DFT results

Within DFT-r2SCAN, strontium silver gallium germanide (SrAgGaGe2) (I-4m2, tetragonal) is found to have a smallest germanium–germanium separation d_min of 2.49 Å, a closest Ag–Ge contact distance of 2.66 Å, a closest Ga–Ge contact distance of 2.66 Å and a closest Sr–Ge contact distance of 3.42 Å.
scandium nickel boride (Sc3Ni7B2) (R-3m, rhombohedral) was studied in DFT-r2SCAN, where its 400–700 nm absorption cross section per volume of a sphere in water in the small-particle limit equals 17 μm²/μm³ and its 700–1350 nm absorption cross section per volume of a sphere in water in the small-particle limit equals 4.8 μm²/μm³.
Mobile electrons in ordered CaTe0.8S0.2 (Immm, orthorhombic) was studied in HSE06 with spin–orbit coupling, where its (PF/τ)_max (300 K) equals 9.1 ×10¹⁰ W/(m K² s), its (PF/τ)_max (600 K) equals 24 ×10¹⁰ W/(m K² s) and its (PF/τ)_max (900 K) equals 45 ×10¹⁰ W/(m K² s).
Within DFT-r2SCAN, yttrium palladium germanide (Y5Pd4Ge6) (Immm, orthorhombic) is found to have a 400–700 nm absorption cross section per volume of a sphere in water in the small-particle limit of 13 μm²/μm³ and a 700–1350 nm absorption cross section per volume of a sphere in water in the small-particle limit of 5.4 μm²/μm³.